DFT results

With DFT (PBEsol), we obtain for Sn2NiF6 [P-3] a cell volume of 125.3 Å³, a number of atoms in the cell of 9 and a volume per atom of 13.92 Å³.
With r2SCAN meta-GGA, we obtain for rock-salt ScP [#225] a cell volume (8 atoms) of 150.4 Å³.
With CHGNet 0.3.0 (machine-learned potential), we obtain for Ge3SeTe2 [Pmmn] a cell volume of 313.2 Å³ and a number of atoms in the cell of 12.
With r2SCAN+rVV10, we obtain for triclinic Au5MoP4 [#2] a cell volume of 1358 Å³, a number of formula units Z of 8 and a volume per atom of 16.97 Å³.
With r2SCAN+rVV10, we obtain for tetragonal Zn2KRb2F7 [#139] a cell volume of 357.6 Å³ and a number of atoms in the cell of 24.
With HSE06 hybrid DFT, we obtain for Li3AgSi2O6 [P21] a cell volume of 264.9 Å³ and a number of atoms in the cell of 24.
Calculations on trigonal MgB2I8 [#164] with PBE+D3(BJ) yield a cell volume (11 atoms) of 429.4 Å³.
With SOGGA, we obtain for rhombohedral CrVO2 [#166] (remark: not the ground state) a cell volume (hexagonal axes) of 120.0 Å³, a number of atoms in the cell of 12 and a volume per atom of 9.998 Å³.
With EAM (force field), we obtain for orthorhombic AuPt [#65] a cell volume of 65.25 Å³, a number of formula units Z of 2 and a volume per atom of 16.31 Å³.
Calculations on PrThN2 [P4/mmm] with r2SCAN meta-GGA yield a cell volume of 69.60 Å³, a number of formula units Z of 1 and a volume per atom of 17.40 Å³.
Calculations on cubic Cr3V3Ge2 [#230] with r2SCAN meta-GGA yield a cell volume of 808.3 Å³, a number of formula units Z of 8 and a volume per atom of 12.63 Å³.
With DFT (PBEsol), we obtain for TaNbO5 [P2/m] a cell volume (Z = 2) of 242.8 Å³.
With DFT (PBEsol), we obtain for Ca2PtGaN [P4/mmm] a cell volume (5 atoms) of 93.80 Å³.
Calculations on orthorhombic Co2BC3 [#69] with HSE12s (remark: doubtful: it relaxed to a cell whose proportions differ from the given one's by over 8%) yield a cell volume (48 atoms) of 407.5 Å³.
With r2SCAN meta-GGA, we obtain for monoclinic Al2Si2O7 [#12] a cell volume of 215.2 Å³, a number of atoms in the cell of 22 and a volume per atom of 9.780 Å³.
Calculations on beta-UO3 with PBE0 yield a cell volume of 618.4 Å³, a number of formula units Z of 10 and a volume per atom of 15.46 Å³.